r2SCAN predicts that Ti5ZnIn4 (P4/mmm) has a magnetisation of 0.085 T and a spin polarisation at Fermi level of 16 %.
r2SCAN gives Eu(OH)2·H2O (P21/m) a magnetisation of 1.09 T and a spin polarisation at Fermi level of 89 %.
r2SCAN gives P1 Si6 V10 (P-31m) a magnetisation of 0.055 T and a spin polarisation at Fermi level of -12 %.
r2SCAN predicts that Ge5 La12 Mg1 (Immm) has a magnetisation of 0.031 T and a spin polarisation at Fermi level of 4 %.
r2SCAN predicts that Ga1 Sr8 Zn2 (C2/m) has a magnetisation of 0.025 T and a spin polarisation at Fermi level of -79 %.
r2SCAN gives F6 Ir1 Sr1 (C2/m) a magnetisation of 0.11 T.
r2SCAN gives Co3 Ga2 Nb2 (R3m) a magnetisation of 0.11 T and a spin polarisation at Fermi level of 5 %.
r2SCAN predicts that In2 La3 Sc1 (Ibam) has a magnetisation of 0.13 T and a spin polarisation at Fermi level of 75 %.
r2SCAN gives ScP2O7 (P21) a magnetisation of 0.078 T.
r2SCAN+rVV10 predicts that C16H16CuN2O10 (P-1) has a magnetisation of 0.028 T.
r2SCAN predicts that Zr2VPt9 (P4/mmm) has a magnetisation of 0.10 T and a spin polarisation at Fermi level of 33 %.
r2SCAN+U gives La3 Np1 O7 (P-1) a magnetisation of 0.13 T.